Computed values

When Ti₇PtAg₄ [C2/m] is calculated with PBEsol+DMFT, the coefficient of the T-linear term in the electronic heat capacity is 73.87 mJ/(mol K²). We ran DFT (r2SCAN) on LaZnGa₆ [P4/mmm] and found that its ΔE_hull is 0.0 meV per atom, its cohesive energy of the solid is 3.18 eV atom⁻¹, its electronic density of states at the Fermi level N(EF) is 0.29 per eV per atom, its bare electronic specific heat coefficient γ is 5.52 mJ/(mol K²) and its ρ is 6.65 g/cc. We ran DFT (r2SCAN) on Ca3Hf2ZrN6 [C2/m] and found that its molar heat capacity at constant volume at 50 K is 30 J/(mol K), its molar heat capacity at constant volume at 100 K is 92 J/(mol K), its molar heat capacity at constant volume at 200 K is 188 J/(mol K), its molar heat capacity at constant volume at 298 K is 236 J/(mol K), its molar heat capacity at constant volume at 600 K is 281 J/(mol K) and its molar heat capacity at constant volume at 1000 K is 293 J/(mol K). We ran DFT (r2SCAN) on ZrTi₃C₂S₂ [P3m1] and found that its ΔE_hull is 27 meV per atom, its cohesive energy of the solid is 6.54 eV atom⁻¹, its electronic density of states at the Fermi level N(EF) is 0.21 per eV per atom, its bare electronic specific heat coefficient γ is 3.92 mJ/(mol K²) and its ρ is 5.07 g/cc. When Na₆O(CO₃)₂ [R-3] is calculated with r2SCAN, harmonic, at constant volume, the harmonic heat capacity at 298 K by r2SCAN is 273 J/(mol K). When BaPd₃Ge [Imma] is calculated with DFT (r2SCAN), the ΔE_hull is 28 meV per atom, the cohesive energy of the solid is 4.30 eV atom⁻¹, the electronic density of states at the Fermi level N(EF) is 0.43 per eV per atom, the bare electronic specific heat coefficient γ is 5.10 mJ/(mol K²) and the ρ is 8.07 g/cc. When MoOI₄ [I4/m] is calculated with PBEsol+DMFT, the coefficient of the T-linear term in the electronic heat capacity is 4.764 mJ/(mol K²). When Hf₂Nb₂CN₃ [P-3m1] is calculated with PBEsol+DMFT, the coefficient of the T-linear term in the electronic heat capacity is 6.576 mJ/(mol K²). We ran DFT (r2SCAN) on Zr₃CoZn [C2/m] and found that its ΔE_hull is 114 meV per atom, its cohesive energy of the solid is 4.80 eV atom⁻¹, its electronic density of states at the Fermi level N(EF) is 1.05 per eV per atom, its bare electronic specific heat coefficient γ is 12.45 mJ/(mol K²) and its ρ is 6.92 g/cc. When Li2ZnGeO4 [Pmn21] is calculated with DFT (r2SCAN), the lattice vibrational entropy at 50 K is 6.4 J/(mol K), the lattice vibrational entropy at 100 K is 28.0 J/(mol K), the lattice vibrational entropy at 200 K is 80.8 J/(mol K), the lattice vibrational entropy at 298 K is 131.2 J/(mol K), the lattice vibrational entropy at 600 K is 246.4 J/(mol K) and the lattice vibrational entropy at 1000 K is 343.2 J/(mol K). We ran DFT (r2SCAN) on L10 TiAl and found that its lowest optical phonon frequency at Γ (imaginary shown as negative) is 278.8 1/cm, its direction-averaged CLTE at room temperature is 8.648 10⁻⁶/K, its mode-averaged Grüneisen parameter at room temperature is 1.348, its heat capacity at constant pressure (300 K) is 45.74 J/(mol K) and its entropy (298.15 K) is 47.14 J/(mol K). In experiments on TiAl (δ), the standard entropy is 52.3 J/(mol K) (298 K). In experiments on TiAl (L1_0, P4/mmm), the linear thermal expansion coefficient is 11 10⁻⁶/K. We ran r2SCAN+U on CaMn₃Ga₄O₁₂ [Im-3] and found that its ΔE_hull is 97 meV per atom, its electronic density of states at the Fermi level N(EF) is 0.30 per eV per atom, its bare electronic specific heat coefficient γ is 14.2 mJ/(mol K²) and its ρ is 5.62 g/cc. When Sm₂Ni₂In [Cmmm] is calculated with DFT (r2SCAN), the electronic density of states at the Fermi level N(EF) is 0.56 per eV per atom, the bare electronic specific heat coefficient γ is 6.55 mJ/(mol K²) and the ρ is 8.34 g/cc. We ran DFT (r2SCAN) on OsSbTe [P2₁/c] and found that its lattice vibrational entropy at 50 K is 8.4 J/(mol K), its lattice vibrational entropy at 100 K is 32.7 J/(mol K), its lattice vibrational entropy at 200 K is 73.8 J/(mol K), its lattice vibrational entropy at 298 K is 101.4 J/(mol K), its lattice vibrational entropy at 600 K is 152.1 J/(mol K) and its lattice vibrational entropy at 1000 K is 190.2 J/(mol K). When CuSb2 [P-3m1] is calculated with r2SCAN+rVV10, the ΔE_hull is 109 meV per atom, the cohesive energy of the solid is 3.13 eV atom⁻¹, the electronic density of states at the Fermi level N(EF) is 0.43 per eV per atom, the bare electronic specific heat coefficient γ is 3.06 mJ/(mol K²), the ρ is 7.56 g/cc and the formation energy per atom including spin-orbit coupling is 0.110 eV atom⁻¹. When Zr2Pd2P3 [C2/m] is calculated with DFT (r2SCAN), the ΔE_hull is 38 meV per atom, the cohesive energy of the solid is 5.32 eV atom⁻¹, the electronic density of states at the Fermi level N(EF) is 0.26 per eV per atom, the bare electronic specific heat coefficient γ is 4.34 mJ/(mol K²) and the ρ is 6.90 g/cc. When a-B₃₂Ta₂₃Ti₄₅ is calculated with DFT (r2SCAN) (remark: a learned potential made the glass), the S_vib(300 K) is 2.92 k_B per atom and the zero-point energy (ZPE) is 54.4 meV per atom. When Ag₄Sb₃Te₈ [C2/m] is calculated with r2SCAN+rVV10, the ΔE_hull is 69 meV per atom, the cohesive energy of the solid is 2.77 eV atom⁻¹, the electronic density of states at the Fermi level N(EF) is 0.40 per eV per atom, the bare electronic specific heat coefficient γ is 14.2 mJ/(mol K²), the ρ is 7.12 g/cc and the formation energy per atom including spin-orbit coupling is -0.027 eV atom⁻¹. When Hf₅Se₄ [I4/m] is calculated with DFT (r2SCAN), the ΔE_hull is 138 meV per atom, the cohesive energy of the solid is 5.72 eV atom⁻¹, the electronic density of states at the Fermi level N(EF) is 0.37 per eV per atom, the bare electronic specific heat coefficient γ is 7.92 mJ/(mol K²), the ρ is 10.52 g/cc and the formation energy per atom including spin-orbit coupling is -1.059 eV atom⁻¹. We ran DFT (r2SCAN) on ScZr₂Cu₄Si₄ [Immm] and found that its ΔE_hull is 16 meV per atom, its cohesive energy of the solid is 5.14 eV atom⁻¹, its electronic density of states at the Fermi level N(EF) is 0.35 per eV per atom, its bare electronic specific heat coefficient γ is 8.9 mJ/(mol K²) and its ρ is 6.01 g/cc. We ran PBEsol+DMFT on CoAuCuBi3 [P-3m1] (-2.4% biaxial strain in the (11-20) plane) and found that its coefficient of the T-linear term in the electronic heat capacity is 10.998 mJ/(mol K²). When Y₂Fe₃Co [R-3m] is calculated with DFT (r2SCAN), the ΔE_hull is 41 meV per atom, the cohesive energy of the solid is 4.54 eV atom⁻¹, the electronic density of states at the Fermi level N(EF) is 0.29 per eV per atom, the bare electronic specific heat coefficient γ is 4.08 mJ/(mol K²) and the ρ is 6.81 g/cc. We ran DFT (r2SCAN) on La2RhZn4Ga3 [P-4m2] and found that its ΔE_hull is 78 meV per atom, its cohesive energy of the solid is 3.32 eV atom⁻¹, its electronic density of states at the Fermi level N(EF) is 0.39 per eV per atom, its bare electronic specific heat coefficient γ is 9.3 mJ/(mol K²) and its ρ is 7.35 g/cc. When LiNi₂ [Fd-3m] is calculated with PBEsol+DMFT, the coefficient of the T-linear term in the electronic heat capacity is 13.440 mJ/(mol K²). We ran PET-OMAD-S (machine-learned potential) on TaNiCuAl [F-43m] and found that its lowest optical phonon frequency at Γ (imaginary shown as negative) is 137.4 1/cm, its direction-averaged CLTE at room temperature is 11.50 10⁻⁶/K, its mode-averaged Grüneisen parameter at room temperature is 2.064, its heat capacity at constant pressure (300 K) is 95.36 J/(mol K) and its entropy (298.15 K) is 137.52 J/(mol K). When CaPtSi₂ [Cmcm] is calculated with DFT (r2SCAN), the ΔE_hull is 29 meV per atom, the cohesive energy of the solid is 5.11 eV atom⁻¹, the electronic density of states at the Fermi level N(EF) is 0.29 per eV per atom, the bare electronic specific heat coefficient γ is 2.76 mJ/(mol K²), the ρ is 6.67 g/cc and the formation energy per atom including spin-orbit coupling is -0.834 eV atom⁻¹. When amorphous Ta64Si23Hf13 oxide is calculated with r2SCAN+rVV10 (remark: a learned potential made the glass), the S_vib(300 K) is 2.30 k_B per atom and the zero-point energy (ZPE) is 78.2 meV per atom. We ran PBEsol+DMFT on Ti₂AlC MAX phase [P6₃/mmc] and found that its coefficient of the T-linear term in the electronic heat capacity is 3.312 mJ/(mol K²). In the lab, it shows a Sommerfeld coefficient of 4.6 mJ/(mol K²) (MAX phase, low-temperature heat capacity). We ran DFT (r2SCAN) on BaAg₄Si₂ [Cmmm] and found that its ΔE_hull is 58 meV per atom, its cohesive energy of the solid is 3.43 eV atom⁻¹, its electronic density of states at the Fermi level N(EF) is 0.40 per eV per atom, its bare electronic specific heat coefficient γ is 6.65 mJ/(mol K²) and its ρ is 7.23 g/cc. We ran DFT (r2SCAN) on Ni₂Rh₃Pt₃ [Pmmm] and found that its ΔE_hull is 26 meV per atom, its cohesive energy of the solid is 5.39 eV atom⁻¹, its electronic density of states at the Fermi level N(EF) is 1.03 per eV per atom, its bare electronic specific heat coefficient γ is 19.44 mJ/(mol K²), its ρ is 15.33 g/cc and its formation energy per atom including spin-orbit coupling is -0.054 eV atom⁻¹. When Fe₂RhPt [Cmmm] is calculated with DFT (r2SCAN), the ΔE_hull is 33 meV per atom, the cohesive energy of the solid is 5.37 eV atom⁻¹, the electronic density of states at the Fermi level N(EF) is 0.54 per eV per atom, the bare electronic specific heat coefficient γ is 5.08 mJ/(mol K²), the ρ is 12.56 g/cc and the formation energy per atom including spin-orbit coupling is -0.249 eV atom⁻¹. We ran DFT (r2SCAN) on CaScPt₂Ga₂ [P-3m1] and found that its ΔE_hull is 19 meV per atom, its cohesive energy of the solid is 4.91 eV atom⁻¹, its electronic density of states at the Fermi level N(EF) is 0.56 per eV per atom, its bare electronic specific heat coefficient γ is 7.92 mJ/(mol K²), its ρ is 8.80 g/cc and its formation energy per atom including spin-orbit coupling is -1.041 eV atom⁻¹.